When tetragonal FeRuSrP2 (space group I-4m2) is calculated with HSE06, the theoretical band gap Eg is 0.00 eV.
We ran HSE06 on SrAg4Bi2 (space group R-3m) and found that its theoretical band gap Eg is 0.00 eV.
We ran HSE06 on hexagonal ordered Y2In0.5Ga0.5N (space group P-6m2) and found that its theoretical band gap Eg is 0.00 eV.
We ran r2SCAN on ReO3-type ScF3 and found that its theoretical band gap Eg is 6.98 eV.